Computed values

formula & symmetry & theory & E_mix (ref. Mo2STe3 and Mo2SSe3, both Pmn21) [meV atom⁻¹] \\
\hline
Mo4S2TeSe5 & Pm & SCAN+rVV10 & 6.317 \\